First-principles data

[r²SCAN] MgTi3Ni4 (R-3m): root-mean-square Fermi velocity = 2.51 10⁵ m/s, plasma frequency along a = 3.18 eV, plasma frequency along b = 3.18 eV, plasma frequency along c = 2.31 eV
[r²SCAN] K4NpPu3O12 (C2/m): hole mass (at 15° from the normal to the ab plane) = 4.5 m_e, hole mass (along b) = 5.3 m_e, hole mass (at 15° from a) = 6.3 m_e